At the DFT (r2SCAN) level, Zr2PN (P63/mmc) shows a DOS(EF) of 0.14 per eV per atom.
At the DFT (r2SCAN) level, CaLaAgAu (F-43m) shows a DOS(EF) of 0.73 per eV per atom.
According to DFT (r2SCAN), La3YCu2 (Pmc2_1) has a DOS(EF) of 0.85 per eV per atom.
At the DFT (r2SCAN) level, CaAu5Al (I-4m2) shows a DOS(EF) of 0.33 per eV per atom.
At the DFT (r2SCAN) level, Sr6Pd3Ag (P2_1/m) shows a DOS(EF) of 0.47 per eV per atom.
At the DFT (r2SCAN) level, ScPtGa (Pnma) shows a DOS(EF) of 0.43 per eV per atom.
At the DFT (r2SCAN) level, BaCa2Ag4 (Immm) shows a DOS(EF) of 0.43 per eV per atom.
At the DFT (r2SCAN) level, Sr8PdPt2 (C2/m) shows a DOS(EF) of 0.51 per eV per atom.
According to r²SCAN+U, SnV5(PO4)6 (P1) has a DOS(EF) of 0.23 per eV per atom.
According to DFT (r2SCAN), Cu2GeSiAs4 (I-4) has a DOS(EF) of 0.52 per eV per atom.
According to DFT (r2SCAN), Sr2IrCu3Ga4 (P-4m2) has a DOS(EF) of 0.47 per eV per atom.
According to DFT (r2SCAN), Pd4CuZn8 (Pmm2) has a DOS(EF) of 0.25 per eV per atom.
At the DFT (r2SCAN) level, ScZrGa6 (P4/mmm) shows a DOS(EF) of 0.29 per eV per atom.
At the DFT (r2SCAN) level, SrMgAg2Au4 (R-3m) shows a DOS(EF) of 0.34 per eV per atom.
According to DFT (r2SCAN), La5GeSi2 (I4/mcm) has a DOS(EF) of 0.64 per eV per atom.
At the DFT (r2SCAN) level, ScPdGe (P-62m) shows a DOS(EF) of 0.59 per eV per atom.